{"formula": "CoSbS", "sg": "P2₁3", "xc": "r²SCAN+rVV10", "unit cell volume (12 atoms) [Å³]": 196.3, "volume per atom [Å³]": 16.36}
{"formula": "K₅AlO₄", "sg": "Pbca", "xc": "r2SCAN", "cell volume V [Å³]": 1426, "number of formula units Z": 8}
{"formula": "Pt₂SnSi", "sg": "Pmn2₁", "xc": "PBEsol", "volume of the conventional unit cell [Å³]": 136.0, "number of formula units Z": 2}
{"formula": "LuIn", "sg": "P4/mmm", "xc": "optPBE-vdW", "volume of the unit cell (Z = 1) [Å³]": 50.44}
{"formula": "body-centered cubic Pb", "xc": "PBEsol", "unit cell volume (2 atoms) [Å³]": 59.64}
{"formula": "MgCd₂Sn₂O₅", "sg": "Cm", "xc": "PBEsol", "volume of the unit cell (Z = 2) [Å³]": 309.3, "volume per atom [Å³]": 15.46}
{"formula": "NaSbTeO₆", "sg": "P321", "xc": "r²SCAN+rVV10", "unit cell volume [Å³]": 324.8, "number of atoms in the cell": 27}
{"formula": "LaNi₂Sb₂", "sg": "C2/m", "xc": "r2SCAN", "volume of the conventional unit cell [Å³]": 205.9, "number of formula units Z": 2}
{"formula": "half-Heusler YPdSb", "sg": "F4̄3m", "xc": "r2SCAN", "unit cell volume [Å³]": 284.3, "number of atoms in the cell": 12}
{"formula": "MoC", "sg": "P6₃/mmc", "xc": "LDA", "cell volume V (4 atoms) [Å³]": 40.54}
{"formula": "BaTh5N6", "sg": "C2/m", "xc": "r2SCAN", "cell volume V [Å³]": 431.0, "number of formula units Z": 2}
{"formula": "stannite Cu₂HgGeTe₄", "xc": "HSE06", "volume of the unit cell (Z = 2) [Å³]": 461.6}
{"formula": "ordered Mg₀.₆₂₅Cd₀.₃₇₅Se", "sg": "P222", "xc": "PBEsol", "unit cell volume [Å³]": 430.3, "number of atoms in the cell": 16}
{"formula": "Lu₃RuGa₂Zn₃", "sg": "P6̄2m", "xc": "SOGGA", "cell volume V (9 atoms) [Å³]": 162.3}
{"formula": "SiTeO₄", "sg": "Cmmm", "xc": "PBEsol", "unit cell volume (Z = 2) [Å³]": 131.4}
{"formula": "Sr₇ZnW₁₆O₄₈", "sg": "Cm", "xc": "r²SCAN+U", "unit cell volume [Å³]": 1967, "number of formula units Z": 2}
{"formula": "HfZrCN", "sg": "P4/mmm", "xc": "PET-OMat-S (machine-learned potential)", "unit cell volume [Å³]": 49.37, "number of formula units Z": 1}
{"formula": "TmN", "sg": "Fm3̄m", "xc": "PBE", "unit cell volume (Z = 4) [Å³]": 112.4}
{"formula": "AgCuAlIn₃", "sg": "I2₁2₁2₁", "xc": "vdW-DF2", "unit cell volume [Å³]": 611.1, "number of formula units Z": 4}
{"formula": "Bi₂O₂S", "sg": "P3̄m1", "xc": "PET-OMat-S (machine-learned potential)", "unit cell volume (5 atoms) [Å³]": 94.17}
{"formula": "Ba₂AlNbO₆", "sg": "P3̄m1", "xc": "r2SCAN", "conventional cell volume [Å³]": 393.9, "number of formula units Z": 3, "volume per atom [Å³]": 13.13}
{"formula": "AlGeS₃", "sg": "P3̄1m", "xc": "r²SCAN+D4", "unit cell volume (Z = 2) [Å³]": 203.6, "volume per atom [Å³]": 20.36}
{"formula": "PbBiO₂At", "sg": "I4mm", "xc": "r2SCAN", "cell volume [Å³]": 234.5, "number of formula units Z": 2}
{"formula": "LaInTe₃", "sg": "P3m1", "xc": "r²SCAN+D3(BJ)", "unit-cell volume (Z = 1) [Å³]": 190.5, "volume per atom [Å³]": 38.09}